Calculated properties

Q: What does r2SCAN give for Na<sub>3</sub>Li<sub>3</sub>MgCl<sub>8</sub> (#166)?
A: The field gradient Vzz (Na) is -0.34 ×10²¹ V/m², the field gradient's asymmetry (Na) is 0.01, the quadrupole coupling size (Na) is 0.864 MHz, the highest NQR line (Na) is 0.432 MHz, the field gradient Vzz (Li) is 0.012 ×10²¹ V/m² and the field gradient's asymmetry (Li) is 0.32.